Simulation summary

[r2SCAN + SOC] Fe5Ni6Cu in Cmmm: orbital moments (spins along b, Cu) = 0.007 μB, orbital moments (spins along a, Cu) = 0.005 μB
[r2SCAN] rhombohedral Co3Y in R-3m, No. 166, (0001)-oriented surface, outermost layer a half layer of Co, subsurface Y: outer atoms move out from slab middle (Co) = -0.36 Å
[r2SCAN + SOC] orthorhombic Bi2CsNaPd in Cmcm, No. 63: r2SCAN gap with the coupling = 0.44 eV
[r2SCAN] tetragonal CuTiV2 in P4/nmm, No. 129: energy of formation = -0.1 eV per atom